Calculated properties

Task: estimate the r²SCAN result for monoclinic V₂O₅ (C2).
Answer: calculated band gap 1.45 eV
When V2O5 (Pmmn) is measured, the band gap is 2.2 eV.

Task: estimate the r²SCAN result for triclinic NbLi₂SbO₆ (P1̄).
Answer: static relative permittivity 13.6

Q: What does r²SCAN give for tetragonal RhTi₂B₂ (P4/mbm)?
A: The net spin moment is 0.00 μB per atom.

Task: estimate the rev-vdW-DF2 result for a freestanding sheet of monoclinic ZrHfS₄ (C2/m) (1L).
Answer: cleavage energy Ecl 0.32 J/m2

Q: What does r²SCAN give for trigonal HfLi₂As₂ (P3̄m1)?
A: The theoretical density is 6.19 g/cm3, the energy above the convex hull of competing phases is -59 meV/atom, the cohesive energy (E_coh) is 4.04 eV/atom and the DOS at EF is 0.04 per eV per atom.

Task: estimate the rev-vdW-DF2 result for CrAlO2Cl2 (Pmm2).
Answer: largest atomic spin magnetic moment 2.808 μ_B

Task: estimate the r2SCAN+rVV10 result for CrI2 (I41/amd).
Answer: theoretical density 5.09 g/cm3, energy above the convex hull of competing phases -19 meV/atom and cohesive energy (E_coh) 2.81 eV/atom
When CrI2 (phase not stated) is measured, the density is 5.2 g/cm³ and the cohesive energy is 2.65 eV per atom (heats of formation).

Task: estimate the HSE result for Rb2W4O13 (Cmm2).
Answer: calculated smallest direct band-gap energy Eg,dir 3.99 eV and calculated electronic band gap Eg with SOC included 3.46 eV